{"formula": "MgCrTiS4", "sg": "Imma", "xc": "r2SCAN meta-GGA", "convex hull distance ΔE_hull [meV atom⁻¹]": 48, "cohesive energy [eV per atom]": 4.50, "DOS at the Fermi level [per eV per atom]": 0.18, "bare Sommerfeld coefficient [mJ/(mol K²)]": 3.01, "ρ_calc [g/cm^3]": 3.08}
{"formula": "tetragonal Gd4Co3Ga16", "sg": "P4/mmm", "xc": "r2SCAN meta-GGA", "convex hull distance ΔE_hull [meV atom⁻¹]": 0.0, "cohesive energy [eV per atom]": 3.79, "DOS at the Fermi level [per eV per atom]": 0.18, "bare Sommerfeld coefficient [mJ/(mol K²)]": 9.4, "ρ_calc [g/cm^3]": 8.02}
{"formula": "orthorhombic NbVNi6", "sg": "Pmm2", "xc": "r2SCAN meta-GGA", "convex hull distance ΔE_hull [meV atom⁻¹]": 16, "cohesive energy [eV per atom]": 5.11, "DOS at the Fermi level [per eV per atom]": 0.76, "bare Sommerfeld coefficient [mJ/(mol K²)]": 14.40, "ρ_calc [g/cm^3]": 8.98}
{"formula": "hexagonal InNbS2", "sg": "P6_3/mmc", "xc": "r2SCAN meta-GGA", "convex hull distance ΔE_hull [meV atom⁻¹]": 0.0, "cohesive energy [eV per atom]": 4.73, "DOS at the Fermi level [per eV per atom]": 0.41, "bare Sommerfeld coefficient [mJ/(mol K²)]": 3.88, "ρ_calc [g/cm^3]": 5.40}
{"formula": "monoclinic SrCa3Pd2", "sg": "C2/m", "xc": "r2SCAN+rVV10", "convex hull distance ΔE_hull [meV atom⁻¹]": 41, "cohesive energy [eV per atom]": 3.37, "DOS at the Fermi level [per eV per atom]": 0.48, "bare Sommerfeld coefficient [mJ/(mol K²)]": 6.72, "ρ_calc [g/cm^3]": 3.68}
{"formula": "orthorhombic Ti2PdN", "sg": "Cmcm", "xc": "r2SCAN meta-GGA", "convex hull distance ΔE_hull [meV atom⁻¹]": 22, "cohesive energy [eV per atom]": 5.84, "DOS at the Fermi level [per eV per atom]": 0.48, "bare Sommerfeld coefficient [mJ/(mol K²)]": 4.56, "ρ_calc [g/cm^3]": 7.09}
{"formula": "tetragonal La3AuN", "sg": "P4/mbm", "xc": "r2SCAN+rVV10", "convex hull distance ΔE_hull [meV atom⁻¹]": 56, "cohesive energy [eV per atom]": 5.25, "DOS at the Fermi level [per eV per atom]": 0.72, "bare Sommerfeld coefficient [mJ/(mol K²)]": 8.45, "ρ_calc [g/cm^3]": 8.29, "heat of formation with spin-orbit effects included [eV per atom]": -1.002}
{"formula": "orthorhombic Pd6Cu2Ag", "sg": "Fmmm", "xc": "r2SCAN meta-GGA", "convex hull distance ΔE_hull [meV atom⁻¹]": 29, "cohesive energy [eV per atom]": 3.96, "DOS at the Fermi level [per eV per atom]": 0.83, "bare Sommerfeld coefficient [mJ/(mol K²)]": 17.55, "ρ_calc [g/cm^3]": 11.15}
{"formula": "orthorhombic La3HfN4", "sg": "Cmmm", "xc": "r2SCAN meta-GGA", "convex hull distance ΔE_hull [meV atom⁻¹]": 80, "cohesive energy [eV per atom]": 6.24, "DOS at the Fermi level [per eV per atom]": 0.19, "bare Sommerfeld coefficient [mJ/(mol K²)]": 3.60, "ρ_calc [g/cm^3]": 8.26, "heat of formation with spin-orbit effects included [eV per atom]": -1.573}
{"formula": "tetragonal La4AgAu", "sg": "P4/mcc", "xc": "r2SCAN meta-GGA", "convex hull distance ΔE_hull [meV atom⁻¹]": 31, "cohesive energy [eV per atom]": 4.04, "DOS at the Fermi level [per eV per atom]": 0.78, "bare Sommerfeld coefficient [mJ/(mol K²)]": 10.98, "ρ_calc [g/cm^3]": 7.51, "heat of formation with spin-orbit effects included [eV per atom]": -0.386}
{"formula": "orthorhombic CuPd2F11", "sg": "Ibam", "xc": "r2SCAN+rVV10", "convex hull distance ΔE_hull [meV atom⁻¹]": 137, "cohesive energy [eV per atom]": 2.97, "DOS at the Fermi level [per eV per atom]": 0.72, "bare Sommerfeld coefficient [mJ/(mol K²)]": 23.9, "ρ_calc [g/cm^3]": 3.85}
{"formula": "tetragonal Mg7Au2In", "sg": "I4/mmm", "xc": "r2SCAN meta-GGA", "convex hull distance ΔE_hull [meV atom⁻¹]": 26, "cohesive energy [eV per atom]": 2.47, "DOS at the Fermi level [per eV per atom]": 0.33, "bare Sommerfeld coefficient [mJ/(mol K²)]": 7.8, "ρ_calc [g/cm^3]": 5.19, "heat of formation with spin-orbit effects included [eV per atom]": -0.363}